First-principles data

r2SCAN+rVV10 run on YSr3Se4 [No. 65] finished: elastic stiffness constant C11 = 99.7 GPa, elastic stiffness constant C12 = 15.8 GPa, elastic stiffness constant C13 = 52.5 GPa, elastic stiffness constant C22 = 135 GPa, elastic stiffness constant C23 = 14.8 GPa, elastic stiffness constant C33 = 99.3 GPa
DFT-LDA run on CaSn2Te3 [P-3m1], +2% biaxial strain in the (0001) plane, other dimensions held finished: electron effective mass = 0.15 mₑ